β-PtO2 (Pnnm) | DFT (r2SCAN) | constant-volume heat capacity (Cv, 50 K): 5.7 J/(mol K) | constant-volume heat capacity (Cv, 100 K): 18.6 J/(mol K) | constant-volume heat capacity (Cv, 200 K): 39.0 J/(mol K) | constant-volume heat capacity (Cv, 298 K): 52.2 J/(mol K) | constant-volume heat capacity (Cv, 600 K): 67.5 J/(mol K) | constant-volume heat capacity (Cv, 1000 K): 72.0 J/(mol K)
HfCrN (P4/nmm), +2% uniaxial strain along [001] | PBEsol+DMFT | γ: 4.680 mJ/(mol K²)
SrCa7Co6Fe2O24 (Amm2) | r2SCAN+U | E_hull: 94 meV/atom | density of states at the Fermi level: 0.10 per eV per atom | bare Sommerfeld coefficient: 9.2 mJ/(mol K²) | theoretical density: 4.72 g/cc
nickel palladium oxide Ni3PdO6 (R3) | r2SCAN+U | constant-volume heat capacity (Cv, 50 K): 13 J/(mol K) | constant-volume heat capacity (Cv, 100 K): 56 J/(mol K) | constant-volume heat capacity (Cv, 200 K): 136 J/(mol K) | constant-volume heat capacity (Cv, 298 K): 183 J/(mol K) | constant-volume heat capacity (Cv, 600 K): 229 J/(mol K) | constant-volume heat capacity (Cv, 1000 K): 242 J/(mol K)